Simulation summary

Calculations on NaCoPO4 (P2_1/c, no. 14) with r2SCAN+U yield a vibrational contribution to the free energy at 50 K of 81 meV/atom, a vibrational contribution to the free energy at 100 K of 79 meV/atom, a vibrational contribution to the free energy at 200 K of 69 meV/atom, a vibrational contribution to the free energy at 298 K of 52 meV/atom, a vibrational contribution to the free energy at 600 K of -34 meV/atom and a vibrational contribution to the free energy at 1000 K of -199 meV/atom.
With r2SCAN meta-GGA, we obtain for Mn4P6ON12 (I-43m, no. 217) a separation of the two highest valence bands in the VBM spin channel of 0.06 eV.
With HSE12s, we obtain for the (110) face of TiNbVIr (F-43m, no. 216) (6.5 Å film) an electronic density of states near the Fermi level (within about 0.2 eV) of 0.651 states/eV per atom.
Calculations on V on Hf's site in HfV2O7 (Pa-3) with HSE06 hybrid DFT (remark: further charges may be stable) yield a (0/1+) charge transition level above the VBM of 1.87 eV, a donor ionization energy (0/1+) of 2.28 eV, an acceptor ionization energy (1-/0) of 2.76 eV and a (1-/0) charge transition level below the CBM of 1.38 eV.
Calculations on CaAgRuF6 (P4_2nm, no. 102) with r2SCAN meta-GGA yield a shortest Ru–F bond length of 1.99 Å, a shortest Ca–F bond length of 2.25 Å and a shortest Ag–F bond length of 2.34 Å.
With DD-RSH-CAM, we obtain for a P-on-Al antisite defect in Ga3AlP4 (P-43m, no. 215) a zero-phonon line (ZPL) for hole capture at q = +1 of 1.36 eV, a structural relaxation energy after a defect of charge +1 captures a hole of 0.30 eV, an average phonon energy ⟨ħω⟩ for hole trapping at a defect of charge +1 of 38 meV, a lower bound on the HR factor for hole capture at charge +1 of 7.9, a classical barrier for nonradiative hole capture in charge state +1 of 0.95 eV and an emission maximum assuming radiative hole capture by a center of charge +1 of 1.06 eV.
Calculations on Tl3AcSc2Se6 (C2/m) with r2SCAN+rVV10 yield an energy above the convex hull of 41 meV/atom, a cohesive energy (E_coh) of 4.45 eV/atom, a ρ_calc of 6.86 g cm⁻³ and a DFT+SOC formation energy of -1.449 eV/atom.
Calculations on Ca3In2Si3O12 garnet (at 600 K) with r2SCAN meta-GGA yield a median mean free path (MFP) of heat-conducting phonons of 15 nm, a median group velocity vg of the heat carriers of 3.7 km s⁻¹ and a κ-weighted median phonon relaxation time of 3.8 ps.
With r2SCAN meta-GGA, we obtain for a neutral Rh vacancy in CoFeRh4S8 (F-43m, no. 216) (Rh-rich) a defect formation energy without geometry optimisation of 2.91 eV.
With r2SCAN + spin-orbit coupling, we obtain for conduction-band electrons in SeS (P1, no. 1) a thermopower at 600 K for a doping level of 1e+18 cm⁻³ of -674 μV K⁻¹, a thermopower at 600 K for a doping level of 1e+19 cm⁻³ of -476 μV K⁻¹, a thermopower at 600 K for a doping level of 1e+20 cm⁻³ of -284 μV K⁻¹ and a thermopower at 600 K for a doping level of 1e+21 cm⁻³ of -130 μV K⁻¹.
Calculations on Cs3LiTh2Se6 (C2/m, no. 12) with r2SCAN+rVV10 yield a band center ε_4p − E_VBM of occupied Se states of -1.00 eV.
Calculations on Ba12CoRu3O28 (P1, no. 1) with r2SCAN meta-GGA yield a cell volume per atom of 15.7 Å³ per atom.
With r2SCAN meta-GGA, we obtain for Sc6Pb5 (Ibam) a PDOS(EF) of scandium 3d orbitals per eV per atom of Sc of 0.81, a PDOS(EF) of lead 6s orbitals per eV per atom of Pb of 0.014 and a PDOS(EF) of lead 6p orbitals per eV per atom of Pb of 0.32.
Calculations on amorphous Hf0.65Ti0.35O2 with r2SCAN+rVV10 (remark: a learned potential made the glass) yield a Cahill-Watson-Pohl minimum thermal conductivity at T = 300 K of 1.0 W/(m·K), a κ_min (Cahill-Pohl, high-T limit) of 1.1 W/(m·K), a longitudinal sound velocity vl of 5.07 km s⁻¹ and a transverse sound speed cT of 2.70 km s⁻¹.
Calculations on MgGa2SiAs4 (I-42m, no. 121) with HSE06 + spin-orbit coupling yield a Seebeck coefficient S of the undoped material at 900 K of -496 μV K⁻¹.
Calculations on La3Ni3Al (Cmcm) with r2SCAN meta-GGA yield a PDOS(EF) of lanthanum 5d orbitals per eV per atom of La of 0.90, a PDOS(EF) of lanthanum 4f orbitals per eV per atom of La of 0.086, a PDOS(EF) of nickel 3d orbitals per eV per atom of Ni of 0.44 and a PDOS(EF) of aluminum 3p orbitals per eV per atom of Al of 0.70.
With r2SCAN meta-GGA, we obtain for TiCrCu4Al2 (P4/mmm) a cell volume per atom of 13.3 Å³ per atom.
Calculations on a Ga-on-Cu antisite defect in Cu2Ga2Se3S (C2, no. 5) (in the growth that favours it most) with r2SCAN with HSE06 band edges (remark: further charges may be stable) yield a defect formation energy E^f for a mid-gap Fermi level of 1.23 eV.
Calculations on YNiIn6 (P4/mmm) with r2SCAN meta-GGA yield a formation energy of -0.21 eV/atom.
With r2SCAN meta-GGA, we obtain for Fe12ThO20 (F23, no. 196) a formation energy of -1.74 eV/atom.
Calculations on the (110) surface of YMg10Ag2 (Fmmm) with r2SCAN meta-GGA yield a surface energy per unit area of 0.93 J m-2.
With r2SCAN meta-GGA, we obtain for TlAlPo2 (I4/mcm, no. 140) (+3% biaxial strain in the (001) plane) a threshold energy for strong absorption (10 per micrometer) of 1.740 eV, an optical reflectivity at a wavelength of 589 nm of 37.69 %, an index of refraction at 589 nm of 4.042, an optical extinction coefficient at a wavelength of 589 nm of 0.724, an index of refraction at 193 nm of 1.174 and an optical extinction coefficient at a wavelength of 193 nm of 2.226.
With r2SCAN meta-GGA, we obtain for Mg3ZnSe4 (Amm2, no. 38) a lowest zone-center optical phonon frequency (negative if imaginary) of 54.49 cm^-1.
With r2SCAN+rVV10, we obtain for C7H12N2O3 (P-1, no. 2) a K0 of 14 GPa.